DFT results

Ag2CdGeTe4 [I-4] by r2SCAN => density 5.85 g/cm³, energy above competing phases -5 meV/atom, cohesive energy 2.69 eV/atom
BiNi₂TiO₆ [P2₁2₁2₁] by r2SCAN+U+rVV10 => density 7.10 g/cm³, energy above competing phases 52 meV/atom
Zr₉Cr₄Fe [P6₃/mmc] by r2SCAN => density 6.40 g/cm³, energy above competing phases 78 meV/atom, cohesive energy 4.93 eV/atom, states at Fermi level 0.75 per eV per atom
Fe₅₉Y₆B₁₃P₂₂ metallic glass by r2SCAN (remark: a learned potential made the glass) => density 6.287 g/cm³, mean coordination 10.9, mean bond length 2.519 Å, formation energy -0.232 eV/atom
La₂ThScNi₄ [Pm] by r2SCAN => density 7.96 g/cm³, energy above competing phases 16 meV/atom, cohesive energy 4.90 eV/atom, states at Fermi level 0.97 per eV per atom
B₅N₄P [I4̄m2] by r2SCAN => density 3.389 g/cm³, mean distance to the nearest neighbour 1.630 Å, lattice constant a 2.689 Å, lattice constant c 19.11 Å, mean distance from the B site to its first shell of neighbours 1.606 Å
RaAg₂MnV₂O₈ [P3̄] by r2SCAN+U => density 6.06 g/cm³, energy above competing phases 1 meV/atom
amorphous 77.3Al₂O₃·18.2SiO₂·4.5Ta₂O₅ by r2SCAN+rVV10 (remark: a learned potential made the glass) => density 3.487 g/cm³, Young's modulus 135.566 GPa, mean coordination of the cations 4.615, mean bond length 1.806 Å, formation energy -3.172 eV/atom
Ba₆AuP [P3̄1c] by r2SCAN => density 4.10 g/cm³
Hf₅Sn₃B [P6₃/mcm] by r2SCAN => density 11.80 g/cm³, energy above competing phases -50 meV/atom, cohesive energy 5.90 eV/atom, states at Fermi level 0.50 per eV per atom
Zr₄MnFe₃ [P4/mmm] by r2SCAN => density 7.12 g/cm³
KNaMoO₂F₄ [P4/nmm] by r2SCAN => density 3.00 g/cm³
TlY₄S₃ [P6₃/mmc] by r2SCAN => density 5.87 g/cm³, energy above competing phases 4 meV/atom, cohesive energy 5.25 eV/atom, states at Fermi level 0.47 per eV per atom
GdZnTl [P63/mmc] by r2SCAN => density 10.2 g/cm³
CrWMoO6 [P-31c] by r2SCAN+U => density 7.11 g/cm³
Ru₂Al₃Ga [C2] by HSE06 => density 7.138 g/cm³, mean distance to the nearest neighbour 2.556 Å, lattice constant a 4.692 Å, lattice constant b 8.009 Å, lattice constant c 4.948 Å, β of the conventional cell 118.0 °
a-W₅₂Hf₈B₄₀ by r2SCAN (remark: a learned potential made the glass) => density 15.1 g/cm³
Ti2MnRh [Fm-3m] by r2SCAN => density 7.62 g/cm³, energy above competing phases 52 meV/atom, cohesive energy 5.04 eV/atom, states at Fermi level 0.24 per eV per atom
Sb₂Al₅P₄As₃ [R3m] by r2SCAN => density 3.578 g/cm³, mean distance to the nearest neighbour 2.442 Å, lattice constant a 3.923 Å, lattice constant c 75.95 Å, mean distance from the Sb site to its 4 nearest neighbours 2.828 Å
amorphous 42.8ZnO·18.9In₂O₃·31.4ZrO₂·6.9Ga₂O₃ by r2SCAN+rVV10 (remark: a learned potential made the glass) => density 5.911 g/cm³, Young's modulus 110.038 GPa, mean coordination of the cations 5.160, mean bond length 2.077 Å, formation energy -2.293 eV/atom
Ti₂Mn₃Sb [P3̄m1] by revTPSS => density 7.82 g/cm³, states at Fermi level 0.44 per eV per atom
Nd₂Zr₃O₈Cl₂ [Pbcn] by r2SCAN+rVV10 => density 5.28 g/cm³, energy above competing phases 117 meV/atom
Sc2N [I41/amd] by r2SCAN => density 3.602 g/cm³, mean distance to the nearest neighbour 2.234 Å, lattice constant a 4.455 Å, lattice constant c 9.656 Å, mean distance from the N site to its 6 nearest neighbours 2.234 Å
YCuTe₂ [P3m1] by r2SCAN+rVV10 => density 6.10 g/cm³, energy above competing phases 29 meV/atom, cohesive energy 4.42 eV/atom